HfNb₂Re₃ in #123 by r2SCAN meta-GGA -> nearest neighbours (Nb–Re) 2.74 Å, nearest neighbours (Hf–Re) 2.83 Å
CaC in #12 by r2SCAN+rVV10 -> nearest neighbours (C–C) 1.28 Å, nearest neighbours (Ca–C) 2.45 Å
C26H10F2N4Se2 in P-1 by r2SCAN+rVV10 -> nearest neighbours (C–H) 1.08 Å, nearest neighbours (C–N) 1.16 Å, nearest neighbours (C–F) 1.33 Å, nearest neighbours (C–C) 1.35 Å, nearest neighbours (C–Se) 1.88 Å
Sc₄CS₂ in #65 by r2SCAN meta-GGA -> nearest neighbours (Sc–C) 2.27 Å, nearest neighbours (Sc–S) 2.54 Å
SrBiAlS₄ in #11 by r2SCAN+rVV10 -> nearest neighbours (Al–S) 2.22 Å, nearest neighbours (Bi–S) 2.70 Å, nearest neighbours (Sr–S) 2.92 Å
LaRu₄Ge₆ in #121 by r2SCAN meta-GGA -> nearest neighbours (Ru–Ge) 2.39 Å, nearest neighbours (La–Ru) 3.16 Å
Mn17S18 in R-3m by r2SCAN meta-GGA -> nearest neighbours (Mn–S) 2.47 Å
Ca₂NiRh₂ in #71 by r2SCAN meta-GGA -> nearest neighbours (Ni–Rh) 2.50 Å, nearest neighbours (Ca–Rh) 2.99 Å
RbKAgAs in #11 by r2SCAN+rVV10 -> nearest neighbours (Ag–As) 2.54 Å, nearest neighbours (K–As) 3.39 Å, nearest neighbours (Rb–K) 3.47 Å
HfCo₂Cu in #123 by r2SCAN meta-GGA -> nearest neighbours (Co–Cu) 2.59 Å, nearest neighbours (Hf–Co) 2.59 Å
tetradymite-type Sb2Te2Se in R-3m by r2SCAN+rVV10 -> nearest neighbours (Sb–Te) 2.98 Å, nearest neighbours (Sb–Se) 3.01 Å
Rh₃CuB₂ in #12 by r2SCAN meta-GGA -> nearest neighbours (B–B) 1.99 Å, nearest neighbours (Rh–B) 2.06 Å, nearest neighbours (Cu–B) 2.35 Å
Ba₂Fe₆O₁₁ in #58 by r2SCAN+U -> nearest neighbours (Fe–O) 1.85 Å, nearest neighbours (Ba–O) 2.64 Å
KVO(AsO₄) in #33 by r2SCAN+U -> nearest neighbours (As–O) 1.67 Å, nearest neighbours (V–O) 1.67 Å, nearest neighbours (K–O) 2.66 Å
ordered Hf₀.₅Ti₀.₅VGe in #107 by r2SCAN meta-GGA -> nearest neighbours (V–V) 2.59 Å, nearest neighbours (V–Ge) 2.61 Å, nearest neighbours (Ti–Ge) 2.66 Å, nearest neighbours (Hf–Ge) 2.67 Å
Zr2PTe in R3m by r2SCAN meta-GGA -> nearest neighbours (Zr–P) 2.58 Å, nearest neighbours (Zr–Te) 2.99 Å
K₃Y₃ZrS₈ in #166 by r2SCAN+rVV10 -> nearest neighbours (Zr–S) 2.60 Å, nearest neighbours (Y–S) 2.73 Å, nearest neighbours (K–S) 3.16 Å
AgAl11O17 in Ama2 by r2SCAN meta-GGA -> nearest neighbours (Al–O) 1.69 Å, nearest neighbours (Ag–O) 2.58 Å
MnTa3S8 in P63mc by r2SCAN meta-GGA -> nearest neighbours (Ta–S) 2.42 Å, nearest neighbours (Mn–S) 2.47 Å
Tl₂AgInBr₆ in #14 by r2SCAN+rVV10 -> nearest neighbours (In–Br) 2.69 Å, nearest neighbours (Ag–Br) 2.80 Å, nearest neighbours (Tl–Br) 3.30 Å
PdSbTe in #14 by r2SCAN+rVV10 -> nearest neighbours (Pd–Sb) 2.67 Å, nearest neighbours (Pd–Te) 2.72 Å
La₄PdIn in #216 by r2SCAN meta-GGA -> nearest neighbours (La–Pd) 3.01 Å, nearest neighbours (In–In) 3.23 Å, nearest neighbours (La–In) 3.50 Å
MgNpBr₆ in #12 by r2SCAN+rVV10 -> nearest neighbours (Mg–Br) 2.66 Å, nearest neighbours (Np–Br) 2.73 Å
Sr₂CuAsP in #59 by r2SCAN+rVV10 -> nearest neighbours (Cu–P) 2.28 Å, nearest neighbours (Cu–As) 2.35 Å, nearest neighbours (Sr–P) 3.17 Å